We ran HSE06 on Ti2NiAu (P4mm) and found that its volume of the unit cell (Z = 1) is 60.11 Å³.
We ran r2SCAN on Mg4Pd3Au (R-3m) and found that its unit cell volume (hexagonal axes, Z = 3) is 387.4 Å³.
We ran r2SCAN on Ca3Pt3CuAs4 (Pmmm) and found that its unit-cell volume (11 atoms) is 216.3 Å³.
When AlGaP2 (P-4m2) is calculated with CHGNet 0.3.0 (machine-learned potential), the volume of the conventional unit cell is 83.62 Å³, the number of formula units Z is 1 and the volume per atom is 20.91 Å³.
We ran MACE-MPA-0 (machine-learned potential) on ZrRu2Nb2N5 (Imm2) and found that its volume of the conventional unit cell is 217.6 Å³ and its number of atoms in the cell is 20.
When AuAlTe2 (I-42d) is calculated with SevenNet-l3i5 (machine-learned potential), the volume of the conventional unit cell is 502.5 Å³ and the number of formula units Z is 4.
When hexagonal Al-Zn compound Al5Zn (P-6m2, hexagonal) is calculated with LAK, the cell volume V (Z = 1) is 95.06 Å³.
We ran LDA on rhombohedral HfZrTiN2 (hafnium zirconium titanium nitride) (R3m, rhombohedral) and found that its unit cell volume (hexagonal axes, 15 atoms) is 190.3 Å³.
When orthorhombic Y4AsSb2Se (Cmmm, orthorhombic) is calculated with PBEsol, the unit-cell volume is 419.4 Å³ and the number of atoms in the cell is 16.
When rhombohedral TaTe2 (tantalum telluride) (R-3m, rhombohedral) is calculated with LDA, the volume of the conventional unit cell (hexagonal axes) is 231.0 Å³ and the number of formula units Z is 3.
We ran r2SCAN on orthorhombic LaFePtB2 (lanthanum iron platinum boride) (F222, orthorhombic) and found that its unit-cell volume is 294.2 Å³ and its number of atoms in the cell is 20.
We ran B3PW91 on trigonal Mg3Hg3S4Se2 (P3m1, trigonal) and found that its cell volume V is 308.2 Å³, its number of formula units Z is 1 and its volume per atom is 25.68 Å³.
We ran BEEF-vdW on TaIn3 (I4/mmm) and found that its unit cell volume (Z = 2) is 172.7 Å³.
When tetragonal Ag-Cu-Al compound AgCu2Al (P4/mmm, tetragonal) is calculated with LDA (remark: doubtful: it relaxed to a cell whose proportions differ from the given one's by over 8%), the cell volume V is 51.88 Å³ and the number of formula units Z is 1.
When TiPd2 (I4/mmm) is calculated with r2SCAN, the unit cell volume (Z = 2) is 91.70 Å³ and the volume per atom is 15.28 Å³.
We ran vdW-DF-cx on trigonal CaCd2Sb2 (calcium cadmium antimonide) (P-3m1, trigonal) and found that its cell volume is 141.8 Å³ and its number of atoms in the cell is 5.